First-principles data

r²SCAN predicts that the point defect Cd_{In} in InZr5 (P-62m) (on 1 of 6 sublattice sites) has a unit cell dimension a of 5.543 Å, a lattice parameter c of 5.186 Å, an average of the 12 shortest interatomic distances from the doping site of 3.176 Å and a relative change in volume per atom of -0.106 %.